Simulation summary

Formula & Space group & measured & Functional & Ni spin magnetic moment m$_s$ [Bohr magnetons] \\
\hline
rutile NiF2 & P42/mnm & ordered moment = 2 μB (tetragonal, for Ni, 23 K) & r²SCAN & 1.71 \\